{"compound": "Sc4MnRh5", "space_group": "P4/mmm", "method": "r2SCAN with spin–orbit coupling", "spin part of the magnetisation [T]": 0.34}
{"compound": "HfTi6Sn6", "space_group": "P6/mmm", "method": "DFT (r2SCAN)", "DOS at EF [per eV per atom]": 0.48}
{"compound": "Sm2(SeO3)3", "space_group": "P-1", "method": "DFT (r2SCAN)", "electron effective mass along a direction 10° from [110] [m_0]": 1.7, "electron effective mass along a direction 7° from [10−1] [m_0]": 3.1, "electron effective mass along a direction 26° from [1−10] [m_0]": 4.5}
{"compound": "Ba2Rh3InSn4", "space_group": "P-4m2", "method": "hybrid DFT (HSE06)", "calculated Eg [eV]": 0.00}
{"compound": "Ca3CuAl3Ge2", "space_group": "P-62m", "method": "DFT (r2SCAN)", "elastic stiffness constant C11 [GPa]": 123, "elastic stiffness constant C12 [GPa]": 34.5, "elastic stiffness constant C13 [GPa]": 33.1, "elastic stiffness constant C33 [GPa]": 140, "elastic stiffness constant C44 [GPa]": 66.5}
{"compound": "amorphous Al60Si40 oxynitride with 10% N", "method": "r2SCAN+rVV10", "remark": "a learned potential made the glass", "mass density (ρ) [g/cc]": 2.931, "modulus of elasticity [GPa]": 132.604, "average coordination number of the cations": 4.281, "average nearest-neighbor bond length [Å]": 1.754, "energy of formation [eV/atom]": -2.874}
{"compound": "KReH2Cl8", "space_group": "P-1", "method": "r2SCAN+rVV10", "Cl 3p electron count per atom (filled states)": 5.3, "chlorine 3p band centre (filled states only, valence band top at zero) [eV]": -2.72}
{"compound": "SrSnO3(010) contacted by Ag(100)", "method": "r2SCAN+rVV10 with HSE06 band edges", "remark": "this method failed a lab check: a barrier's change between two metals on one substrate", "Schottky barrier to the conduction band [eV]": 0.846, "Schottky barrier to the valence band [eV]": 2.73}